DFT results

Task: estimate the PBEsol result for cubic Sr₂AuP (Fm3̄m).
Answer: lowest optical phonon at the zone centre (negative if imaginary) 74.57 cm⁻¹ and birefringence (extraordinary less ordinary index) 0.000

Task: estimate the PBEsol result for monoclinic aluminum niobate (P2/c).
Answer: lowest optical phonon at the zone centre (negative if imaginary) 152.5 cm⁻¹, mean electronic relative permittivity 5.051 and long-wavelength refractive index (mean over directions) 2.248

Task: estimate the PET-OMAD-S (machine-learned potential) result for In2Ga5P6Sb (R3m) (on the lattice of In2Ga5As6Sb).
Answer: lowest optical phonon at the zone centre (negative if imaginary) 31.35 cm⁻¹

Q: What does PBEsol give for orthorhombic Cu₂SiSeTe₂ (Cmc2₁)?
A: The lowest optical phonon at the zone centre (negative if imaginary) is 39.61 cm⁻¹, the mean lattice thermal conductivity at 300 K is 6.022 W/(m K) and the mean lattice thermal conductivity at 300 K with a single isotope of each element is 6.144 W/(m K).

Task: estimate the SevenNet-0 (machine-learned potential) result for hexagonal Ta₃V₂N₅ (P6̄m2).
Answer: lowest optical phonon at the zone centre (negative if imaginary) 42.61 cm⁻¹

Q: What does rev-vdW-DF2 give for BeS (P-3m1)?
A: The lowest optical phonon at the zone centre (negative if imaginary) is 161.6 cm⁻¹, the mean lattice thermal conductivity at 300 K is 60.60 W/(m K), the lattice thermal conductivity across the c axis at 300 K is 89.20 W/(m K) and the mean lattice thermal conductivity at 300 K with a single isotope of each element is 61.97 W/(m K).

Q: What does PBEsol give for Cu2ZnPbS4 (I-42m)?
A: The lowest optical phonon at the zone centre (negative if imaginary) is 68.10 cm⁻¹.

Task: estimate the PBEsol result for rhombohedral HfZrCO (R3m).
Answer: lowest optical phonon at the zone centre (negative if imaginary) 147.3 cm⁻¹

Task: estimate the PET-OMat-S (machine-learned potential) result for Ag4Zn2Ge (Cmmm).
Answer: lowest optical phonon at the zone centre (negative if imaginary) 45.28 cm⁻¹

Task: estimate the r²SCAN result for Zr2Cd3 (P4/nmm).
Answer: lowest optical phonon at the zone centre (negative if imaginary) 41.65 cm⁻¹

Q: What does HSE06 give for hexagonal Sc₃Pb (P6₃/mmc)?
A: The lowest optical phonon at the zone centre (negative if imaginary) is 78.48 cm⁻¹.

Q: What does HSE06 give for BaCuGe3 (I4mm) (on the lattice of BaAuGe3)?
A: The lowest optical phonon at the zone centre (negative if imaginary) is 88.02 cm⁻¹.

Q: What does GFN1-xTB (tight binding) give for tetragonal In₄P₃Sb (I4̄2m)?
A: The lowest optical phonon at the zone centre (negative if imaginary) is 26.32 cm⁻¹.

Q: What does EAM (force field) give for TaW2Mo (Immm) (at 16 GPa)?
A: The lowest optical phonon at the zone centre (negative if imaginary) is 119.5 cm⁻¹.

Q: What does PBEsol give for orthorhombic Pb₂MgSSe₂ (Imm2)?
A: The lowest optical phonon at the zone centre (negative if imaginary) is 39.98 cm⁻¹.

Task: estimate the r²SCAN result for orthorhombic In₄NP₂As (Amm2).
Answer: lowest optical phonon at the zone centre (negative if imaginary) 42.45 cm⁻¹